[r2SCAN meta-GGA] LaNiC (space group P42/mmc): αV/3 at 300 K (r2SCAN, full QHA) = 6.1 ppm/°C, fraction of the positive contribution to thermal expansion canceled by modes with negative Grüneisen parameters at 300 K (r2SCAN) = 2 %, mean linear CTE (300–1000 K) mismatch with 8 × 10⁻⁶/K (r2SCAN) = 1 ppm/°C
[PBEsol, with the gap widened to HSE06's] chalcopyrite AgGaS2 (space group I-42d): ε∞ (scissor-corrected to the HSE06 gap) = 6.0, total (electronic + ionic) dielectric constant with the gap shifted to that of HSE06 = 9.2
[MS2] Na2LiGaF6 (space group Fm-3m) (remark: doubtful: it includes the strain energy of another functional's geometry): enthalpy of formation = -2.67 eV atom⁻¹
[PET-OMat-S (machine-learned potential)] CdPb2S5Sn2 (space group R-3m, #166), +0.5% biaxial strain in the (0001) plane: energy difference ΔE with respect to the unstrained lattice = 0.282 meV/atom, direction-averaged in-plane stress σip (positive for tension) = 0.361 GPa
[rVV10] C6H18AlCl3N2 (space group Pnma, #62): electron effective mass = 1.31 mₑ
[r2SCAN meta-GGA] Mo3O12Sr4Ti (space group P4/mmm, #123), wavelength: 633, thickness: 10: reflectance difference between polarizations at 633 nm = 17 points, ⟨σ_abs⟩/V over the 400–700 nm band for a small sphere in H₂O = 29.5 μm² per μm³, ⟨σ_abs⟩/V over the 700–1350 nm band for a small sphere in H₂O = 10.7 μm² per μm³, avg. imaginary dielectric constant from band-to-band transitions (800–2500 nm) = 21.4
[r2SCAN meta-GGA] Ga2LaPt2Y (space group P-3m1, #164) (remark: metallic, and in good metals electrons carry most of the heat): bulk-to-shear modulus ratio = 3.53, longitudinal wave speed cL = 3.75 km s⁻¹, shear-wave speed cs = 1.70 km s⁻¹, average sound speed v_avg = 1.92 km s⁻¹, Debye temperature θD = 206 K, κ_min = 0.52 W/(m K)
[r2SCAN+rVV10] CsLiAg2Cl4 (space group I-42m): enthalpy of formation = -1.41 eV atom⁻¹
[r2SCAN with HSE06 band edges] Er2HfS5 (space group Pnma), N on S's site, site 8d at 0.1 0.04 0.66: unpaired electron number in the q = +1 state = 0.00, unpaired electron number in the q = 0 state = 1, unpaired electron number in the q = -1 state = 0.00
[r2SCAN meta-GGA] In6Sc5 (space group Immm, #71): calculated energy band gap = 0.00 eV
[HSE06+SOC] dipotassium pentafluoroaluminate (space group P4/mmm, #123), n-type carriers: peak thermoelectric power factor per relaxation time at 300 K = 3.4 ×10¹⁰ W/(m K² s), peak thermoelectric power factor per relaxation time at 600 K = 9.3 ×10¹⁰ W/(m K² s), peak thermoelectric power factor per relaxation time at 900 K = 17 ×10¹⁰ W/(m K² s)
[r2SCAN meta-GGA] PSSe2Y4 (space group P2/m, #10): Drude plasma frequency = 4.0 eV, vF,rms = 0.64 ×10⁶ m/s, electronic density of states N(EF) for both spin directions = 0.34 per eV per atom, electron-phonon coupling strength = 0.34, λtr = 0.39, median phonon energy weighted by α_tr²F(ω)/ω = 16 meV